DFT results

According to DFT (r2SCAN), YMg2Ag (Cmcm) has an E_hull of 6 meV/atom, an E_coh of 2.82 eV atom⁻¹, a density of states at the Fermi level of 0.59 per eV per atom, a bare Sommerfeld coefficient of 5.56 mJ/(mol K²) and a ρ of 4.37 g cm⁻³. According to r2SCAN+rVV10, MgGaAlTeSe3 (P1) has a vibrational contribution to the entropy at 50 K of 34.3 J/(mol K), a vibrational contribution to the entropy at 100 K of 90.3 J/(mol K), a vibrational contribution to the entropy at 200 K of 179.2 J/(mol K), a vibrational contribution to the entropy at 298 K of 241.5 J/(mol K), a vibrational contribution to the entropy at 600 K of 358.4 J/(mol K) and a vibrational contribution to the entropy at 1000 K of 446.6 J/(mol K). According to PBEsol+DMFT, Zr2IrCo (P4/mmm) has an electronic specific-heat coefficient γ of 20.496 mJ/(mol K²). According to DFT (r2SCAN), TaMn2Pd9 (P4/mmm) has an E_hull of 16 meV/atom, an E_coh of 4.71 eV atom⁻¹, a density of states at the Fermi level of 0.51 per eV per atom, a bare Sommerfeld coefficient of 14.4 mJ/(mol K²), a ρ of 11.52 g cm⁻³ and a formation energy per atom including spin-orbit coupling of -0.428 eV atom⁻¹. According to r2SCAN+rVV10, Sc4SnSbTe2 (P2/m) has an E_hull of 24 meV/atom, an E_coh of 4.67 eV atom⁻¹, a density of states at the Fermi level of 0.30 per eV per atom, a bare Sommerfeld coefficient of 5.60 mJ/(mol K²), a ρ of 5.54 g cm⁻³ and a formation energy per atom including spin-orbit coupling of -1.153 eV atom⁻¹. At the PBEsol+DMFT level, CsCl-type NiGa shows an electronic specific-heat coefficient γ of 2.144 mJ/(mol K²). At the PBEsol+DMFT level, a slab cut parallel to the (110) plane of WIr (about 8 Å thick ({100} on the underlying cubic axes), with Ni for the outermost Ir) shows an electronic specific-heat coefficient γ of 3.406 mJ/(mol K²). According to DFT (r2SCAN), Ba3Ni3Zn (Cmcm) has an E_hull of 119 meV/atom, an E_coh of 3.04 eV atom⁻¹, a density of states at the Fermi level of 0.80 per eV per atom, a bare Sommerfeld coefficient of 13.23 mJ/(mol K²) and a ρ of 6.23 g cm⁻³. According to PET-OMAD-S (machine-learned potential), Nb6SnIr (Pm-3) has an α_V/3 (300 K) of 7.822 ppm/K, a Grüneisen constant γ at 300 K of 1.826, a molar heat capacity at constant pressure and 300 K of 193.84 J/(mol K) and an entropy S at T = 298.15 K of 288.64 J/(mol K). At the DFT (r2SCAN) level, Rh6Cu5Sb (Cmmm) shows an E_hull of 80 meV/atom, an E_coh of 4.58 eV atom⁻¹, a density of states at the Fermi level of 1.04 per eV per atom, a bare Sommerfeld coefficient of 29.5 mJ/(mol K²), a ρ of 10.94 g cm⁻³ and a formation energy per atom including spin-orbit coupling of -0.024 eV atom⁻¹. According to r2SCAN+DMFT at 600 K with a fixed double counting, LaNiGa (Pnma) (double counting: fixed, bands: r2scan, kelvin: 600) has a smaller of the magnetic-ion shares of the valence and conduction band edge states in DMFT, taken as 0 when no gap exists or a wide band sets it of 0.00 % and an electronic heat capacity coefficient by DMFT of 5.1 mJ/(mol K²). At the DFT (r2SCAN) level, CaAgSe2 (P4/mmm) shows an E_hull of 95 meV/atom, an E_coh of 3.62 eV atom⁻¹, a density of states at the Fermi level of 0.36 per eV per atom, a bare Sommerfeld coefficient of 3.36 mJ/(mol K²) and a ρ of 5.40 g cm⁻³. At the DFT (r2SCAN) level, MoNiIr2 (Pmmn) shows an E_hull of 0.0 meV/atom, an E_coh of 6.41 eV atom⁻¹, a density of states at the Fermi level of 0.67 per eV per atom, a bare Sommerfeld coefficient of 6.28 mJ/(mol K²), a ρ of 16.48 g cm⁻³ and a formation energy per atom including spin-orbit coupling of -0.278 eV atom⁻¹. According to PET-MAD, harmonic, at constant volume, on a structure that the potential relaxed and DFT didn't, AlIrO3 (P63/mmc) has a constant-volume heat capacity C_V at 298 K (MLIP, harmonic approximation) of 85.0 J/(mol K). According to DFT (r2SCAN), FrClF4 (C2/c) has a constant-volume heat capacity at 50 K of 60.0 J/(mol K), a constant-volume heat capacity at 100 K of 86.4 J/(mol K), a constant-volume heat capacity at 200 K of 117.0 J/(mol K), a constant-volume heat capacity at 298 K of 130.8 J/(mol K), a constant-volume heat capacity at 600 K of 144.0 J/(mol K) and a constant-volume heat capacity at 1000 K of 147.6 J/(mol K). At the DFT (r2SCAN) level, BVO4 (I41/amd) shows a lowest zone-center optical phonon frequency (negative if imaginary) of 148.7 cm⁻¹, an α_V/3 (300 K) of 3.987 ppm/K, a basal-plane linear expansion coefficient α_⊥ at 300 K of 4.314 ppm/K, a linear thermal expansion coefficient parallel to the c axis at 300 K of 3.335 ppm/K, a Grüneisen constant γ at 300 K of 1.073 and a molar heat capacity at constant pressure and 300 K of 88.26 J/(mol K). At the r2SCAN+rVV10 level, Na3LiU2Se6 (C2/m) shows an E_coh of 4.29 eV atom⁻¹, a density of states at the Fermi level of 0.19 per eV per atom, a bare Sommerfeld coefficient of 5.3 mJ/(mol K²), a ρ of 5.67 g cm⁻³ and a formation energy per atom including spin-orbit coupling of -1.525 eV atom⁻¹. According to DFT (r2SCAN), AgGa3 (Pm-3m) has an E_hull of 147 meV/atom, an E_coh of 2.70 eV atom⁻¹, a density of states at the Fermi level of 0.41 per eV per atom, a bare Sommerfeld coefficient of 3.84 mJ/(mol K²) and a ρ of 7.45 g cm⁻³. At the DFT (r2SCAN) level, MgAu2Zn5 (Immm) shows an E_hull of 87 meV/atom, an E_coh of 2.15 eV atom⁻¹, a density of states at the Fermi level of 0.28 per eV per atom, a bare Sommerfeld coefficient of 5.28 mJ/(mol K²), a ρ of 9.08 g cm⁻³ and a formation energy per atom including spin-orbit coupling of -0.175 eV atom⁻¹. According to DFT (r2SCAN), Y2Rh6C (Fm-3m) has an E_hull of 0.0 meV/atom, an E_coh of 6.00 eV atom⁻¹, a density of states at the Fermi level of 0.68 per eV per atom, a bare Sommerfeld coefficient of 14.49 mJ/(mol K²) and a ρ of 9.95 g cm⁻³. According to DFT (r2SCAN), Ag3Sn with 4 of 18 Ag atoms replaced by Pd and 2 of 6 Sn atoms by Bi (remark: it fails the test of stability) has an excess volume relative to the pure elements of -7.44 %, a formation energy relative to the pure elements of -0.1035 eV/atom and an energy above competing phases of 0.088 eV/atom. At the DFT (r2SCAN) level, Rh3Cu5 (R-3m) shows an E_hull of 51 meV/atom, an E_coh of 4.42 eV atom⁻¹, a density of states at the Fermi level of 0.84 per eV per atom, a bare Sommerfeld coefficient of 15.84 mJ/(mol K²) and a ρ of 10.37 g cm⁻³. According to DFT (r2SCAN), Cu6Zn2Si (C2/m) has an E_hull of 31 meV/atom, an E_coh of 3.50 eV atom⁻¹, a density of states at the Fermi level of 0.25 per eV per atom, a bare Sommerfeld coefficient of 5.22 mJ/(mol K²) and a ρ of 8.32 g cm⁻³. At the DFT (r2SCAN) level, MgRhCuGa (Pmmm) shows an E_hull of 106 meV/atom, an E_coh of 3.87 eV atom⁻¹, a density of states at the Fermi level of 0.45 per eV per atom, a bare Sommerfeld coefficient of 4.28 mJ/(mol K²) and a ρ of 7.78 g cm⁻³.